Simulation summary

At the MACE-MPA-0 (machine-learned potential) level, Ru3WNbV (space group P4mm) shows a conventional cell volume of 89.77 Å³ and a number of atoms in the cell of 6. According to r2SCAN+rVV10, C4H16Cl4CuN2O2 (space group C2/c) has a cell volume of 1183 Å³, a number of atoms in the cell of 116 and a volume per atom of 10.20 Å³. At the DFT-r2SCAN level, Cu2IrNi4 (space group C2/m) shows a volume of the unit cell of 158.5 Å³ and a number of atoms in the cell of 14. According to DFT-r2SCAN, LiCaP (space group P63/mmc) has a conventional cell volume (Z = 2) of 115.4 Å³. At the DFT-PBE level, TiZr2C3 (space group P-3m1) shows a volume of the conventional unit cell (6 atoms) of 72.43 Å³. At the DFT-r2SCAN level, rock-salt AmAs shows a conventional cell volume (Z = 4) of 211.9 Å³. At the PET-OMat-S (machine-learned potential) level, Zn2NiSc3 (space group Cmmm) shows a unit-cell volume of 212.8 Å³ and a number of atoms in the cell of 12. At the DFT-HSE06 level, PdRuHf2 (space group Fm-3m) shows a unit cell volume (16 atoms) of 281.2 Å³. According to r2SCAN+rVV10, Zr4SnC2Se (space group P-6m2) has a unit cell volume of 137.5 Å³ and a number of formula units Z of 1. At the DFT-r2SCAN level, WVTi2C4 (space group I4/mmm) shows a volume of the unit cell of 157.3 Å³, a number of formula units Z of 2 and a volume per atom of 9.830 Å³. At the DFT-HSE06 level, UGeTe (space group I4/mmm) shows a unit cell volume of 300.1 Å³, a number of formula units Z of 4 and a volume per atom of 25.01 Å³. According to DFT-r2SCAN, Ba2MgSb2O8 (space group C2/m) has a unit-cell volume of 407.9 Å³ and a number of formula units Z of 2. According to DFT-r2SCAN, Rb2HgO2 (space group I4/mmm) has a cell volume (10 atoms) of 243.5 Å³ and a volume per atom of 24.35 Å³. According to DFT-r2SCAN, Mn2Ba3As2Te2 (space group I4/mmm) has a volume of the conventional unit cell (Z = 2) of 537.7 Å³ and a volume per atom of 29.87 Å³. At the DFT-HSE06 level, AgScRb2F6 (space group R-3) shows a unit cell volume (hexagonal axes, Z = 3) of 528.6 Å³. At the DFT-r2SCAN level, six-layer hexagonal RuBaO3 shows a unit-cell volume (Z = 6) of 403.5 Å³.